Compound, Symmetry, Method, Result
Ba7FeB6O18, "R-3, no. 148", r2SCAN+U, rms thermal displacement of O atoms parallel to c at 298 K 0.105 Å; rms vibrational amplitude of oxygen in a direction perpendicular to c at 298 K 0.113 Å
AuCaF5, "P-1, no. 2", r²SCAN, mean atomic volume 17.0 A^3/atom